Simulation summary

At the r2SCAN level, MgAu₂Bi (P4/mmm) shows a Re(ε) at 633 nm of -13 and an imaginary permittivity ε″ at 633 nm of 32.
At the r2SCAN level, Sr₂AgIn₂ (Amm2) shows a Re(ε) at 633 nm of -4.8 and an imaginary permittivity ε″ at 633 nm of 8.9.
At the r2SCAN level, ZrAgAu6 (C2/m) shows a Re(ε) at 633 nm of 1.9 and an imaginary permittivity ε″ at 633 nm of 18.
At the r2SCAN level, SrLa₂Mg₃ (P4/mmm) shows a Re(ε) at 633 nm of -5.6 and an imaginary permittivity ε″ at 633 nm of 15.
At the r2SCAN level, Ni₄PdAu (F4̄3m) shows a Re(ε) at 633 nm of -7.1 and an imaginary permittivity ε″ at 633 nm of 21.
According to r2SCAN, CuAlSe₂ (R3m) has a Re(ε) at 633 nm of 9.4 and an imaginary permittivity ε″ at 633 nm of 2.2.
According to r2SCAN, Ca₃Y₃ScS₈ (R3̄m) has a Re(ε) at 633 nm of 2.6 and an imaginary permittivity ε″ at 633 nm of 0.63.
At the r2SCAN level, Mg₂ZrIn₃ (Cmmm) shows a Re(ε) at 633 nm of 2.4 and an imaginary permittivity ε″ at 633 nm of 32.
According to r2SCAN, MgZn4Ga (F-43m) has a Re(ε) at 633 nm of -43 and an imaginary permittivity ε″ at 633 nm of 21.
According to r2SCAN, Hf3NiCu2Zn3 (P-62m) has a Re(ε) at 633 nm of 3.0 and an imaginary permittivity ε″ at 633 nm of 25.
According to r2SCAN, FrAuTl₂ (Cmcm) has a Re(ε) at 633 nm of 3.5 and an imaginary permittivity ε″ at 633 nm of 12.
At the r2SCAN level, omega-phase Zr shows a Re(ε) at 633 nm of 3.4 and an imaginary permittivity ε″ at 633 nm of 26.
At the r2SCAN+rVV10 level, CsRb4NaBi2 (P-6m2) shows a Re(ε) at 633 nm of 8.9 and an imaginary permittivity ε″ at 633 nm of 6.4.
According to r2SCAN, Y₃ScIn₁₂ (P4/mmm) has a Re(ε) at 633 nm of -18 and an imaginary permittivity ε″ at 633 nm of 31.
According to r2SCAN, Ti₂VAuC (P4/mmm) has a Re(ε) at 633 nm of 8.8 and an imaginary permittivity ε″ at 633 nm of 23.
According to r2SCAN, Li₄CoH₆ (P4/mnc) has a Re(ε) at 633 nm of -0.37 and an imaginary permittivity ε″ at 633 nm of 1.0.